Calculated properties

r²SCAN predicts that cubic K2HgBr4 (potassium tetrabromomercurate) (Fd-3m, cubic) has a volume of the conventional unit cell (Z = 8) of 2103 Å³ and a volume per atom of 37.56 Å³.
GGA-PBEsol gives orthorhombic ZrHf2Se (Cmcm, orthorhombic) a volume of the unit cell of 314.5 Å³ and a number of formula units Z of 4.
PET-OMat-S (machine-learned potential) predicts that orthorhombic AlIn3PAs2Sb (Amm2, orthorhombic) has a volume of the conventional unit cell of 372.7 Å³, a number of formula units Z of 2 and a volume per atom of 23.30 Å³.
GGA-PBEsol gives cubic Zr2Ag3PdSn2 (Pn-3m, cubic) a volume of the conventional unit cell of 298.7 Å³ and a number of formula units Z of 2.
WC gives cubic strontium fluoride a unit cell volume of 189.3 Å³ and a number of formula units Z of 4.
GGA-PBE predicts that trigonal SnSi3 (P-3m1, trigonal) has a unit-cell volume of 191.5 Å³, a number of formula units Z of 2 and a volume per atom of 23.93 Å³.
r²SCAN predicts that hexagonal Cr2CAs (P6_3/mmc, hexagonal) has a volume of the conventional unit cell (8 atoms) of 95.52 Å³ and a volume per atom of 11.94 Å³.
GGA-PBEsol predicts that Co2Pt2CuRu2 (Pm) has a unit cell volume (Z = 2) of 181.3 Å³.